First-principles data

crystal & symmetry & functional & remark & result \\
\hline
monoclinic Ag$_{3}$VO$_{4}$ & #15 & PBE+U & - & magnetic moment 0.00 μB/formula unit \\
tetragonal Tl$_{2}$MnBr$_{2}$Cl$_{4}$ & #139 & LDA & another spin order may be lower & total magnetic moment per formula unit 3.00 μB \\
Zr3InC2 & P63/mmc & r²SCAN & - & total magnetic moment 0.00 μB per formula unit \\
monoclinic K$_{2}$LiUSe$_{4}$ & #10 & r2SCAN+rVV10 & - & magnetic moment 0.00 μB/formula unit \\
hexagonal Pr$_{7}$Ni$_{3}$ & #186 & r²SCAN & 4f moments left out & total spin moment 0.00 μB per formula unit \\
Pt4Ge5 & P21/m & r²SCAN & - & net magnetic moment 0.00 μB per formula unit \\
BaSrZnP2 & Cmc2_1 & r2SCAN+rVV10 & - & total magnetic moment 0.00 μB/formula unit \\
monoclinic BaTeO$_{3}$ & #11 & HSE & - & total spin moment 0.00 μB/formula unit \\